When SrPt2Sn2 in P21/m is calculated with r2SCAN, the real dielectric function ε1(633 nm) is -12 and the imaginary dielectric function ε2(633 nm) is 16.